Computed values

| Compound | Symmetry | Functional | Remark | Result |
|---|---|---|---|---|
| CaP$_{2}$ | P2$_{1}$/c, no. 14 | HSE06 + SOC | - | ratio of electrical conductivity to relaxation time at 900 K without doping 0.00058 ×10¹⁸ per Ω m s |
| CrSr$_{3}$N$_{3}$ | P6$_{3}$/m, no. 176 | r2SCAN + SOC | The undoped crystal's own electrons and holes change the coefficient by 10 μV/K or more up to 10²⁰ per cm³ at 300 K, up to 10²¹ at 600 K and up to 10²¹ at 900 K, and the second set's often at heavier doping and lower temperature too. Those values, of which some even have their sign reversed, hang on the overlap, and on giving electrons and holes the same relaxation time. r2SCAN can close a real gap. HSE06 gives these bands no gap | ratio of a-axis electrical conductivity to relaxation time at 300 K without doping 6.0 ×10¹⁸ per Ω m s; ratio of a-axis electrical conductivity to relaxation time at 600 K without doping 6.0 ×10¹⁸ per Ω m s; ratio of a-axis electrical conductivity to relaxation time at 900 K without doping 6.0 ×10¹⁸ per Ω m s; σ$_{c}$/τ (undoped, 300 K) 90 ×10¹⁸ per Ω m s; σ$_{c}$/τ (undoped, 600 K) 90 ×10¹⁸ per Ω m s; σ$_{c}$/τ (undoped, 900 K) 88 ×10¹⁸ per Ω m s |
| potassium monophosphide | P2$_{1}$2$_{1}$2$_{1}$, no. 19 | r2SCAN + SOC | - | ratio of electrical conductivity to relaxation time at 900 K without doping 0.0017 ×10¹⁸ per Ω m s |
| LaAs2P | Pm | HSE06 + SOC | - | σ/τ (no doping, third principal direction, T = 300 K) 0.33 ×10¹⁸ per Ω m s; σ/τ (no doping, third principal direction, T = 600 K) 0.93 ×10¹⁸ per Ω m s; σ/τ (no doping, third principal direction, T = 900 K) 1.9 ×10¹⁸ per Ω m s |